r²SCAN run on monoclinic Ba₂Sn₂Ge (#12) finished: mean Bader charge (Ba) = 1.18 e, mean Bader charge (Sn) = -0.80 e, mean Bader charge (Ge) = -0.76 e
r²SCAN run on LiYSiO4 (P21/c) finished: mean Bader charge (Li) = 0.90 e, mean Bader charge (Y) = 2.29 e, mean Bader charge (Si) = 3.30 e, mean Bader charge (O) = -1.62 e